compound & space group & system & theory & result & experiment \\
\hline
lithium fluoride & - & external pressure of 20 GPa & PET-OMAD-S (machine-learned potential) & Voigt–Reuss–Hill shear modulus 93.93 GPa; Young's modulus (Voigt–Reuss–Hill average) 231.2 GPa; C$_{11}$ 295.8 GPa; C$_{12}$ 66.92 GPa; C$_{44}$ 82.30 GPa; Voigt-Reuss-Hill Poisson ratio ν$_{VRH}$ 0.231 & LiF (Fm-3m) at ambient pressure: Young's modulus 110 GPa, C11 114 GPa (single crystal, 298 K, adiabatic), C12 42.4 GPa (single crystal); LiF (cubic, Fm-3m) at ambient pressure: shear modulus 48 GPa (polycrystal, 293 K); LiF (rock salt, Fm-3m) at ambient pressure: Poisson's ratio 0.226 (297 K, adiabatic, Hill average from single-crystal constants, resonance); LiF (rock-salt, Fm-3m) at ambient pressure: C44 63 GPa (single crystal, 293 K) \\
Cd$_{2}$HgS$_{3}$ & P3m1 & - & PBE & Voigt–Reuss–Hill shear modulus 16.99 GPa; Young's modulus (Voigt–Reuss–Hill average) 46.07 GPa; C$_{11}$ 81.72 GPa; C$_{12}$ 41.79 GPa; C$_{13}$ 36.22 GPa & - \\
Ga$_{4}$P$_{2}$AsSb & Cm & - & PBE & Voigt–Reuss–Hill shear modulus 40.93 GPa; Young's modulus (Voigt–Reuss–Hill average) 100.6 GPa; Voigt-Reuss-Hill Poisson ratio ν$_{VRH}$ 0.229; Vickers hardness predicted by an empirical model 6.180 GPa; longitudinal wave speed c$_{L}$ in a polycrystal 4.968 km/s; S-wave velocity of the polycrystalline material 2.945 km/s & - \\
K$_{4}$ClF$_{3}$ & Pm-3m & - & PBEsol & Voigt–Reuss–Hill shear modulus 14.55 GPa; Young's modulus (Voigt–Reuss–Hill average) 36.91 GPa; highest Γ-point phonon frequency of the simulation cell 281.9 1/cm; formation energy referenced to the Fm-3m phases of KCl and KF 97.44 meV atom⁻¹; Voigt-Reuss-Hill Poisson ratio ν$_{VRH}$ 0.268; longitudinal wave speed c$_{L}$ in a polycrystal 4.457 km/s & - \\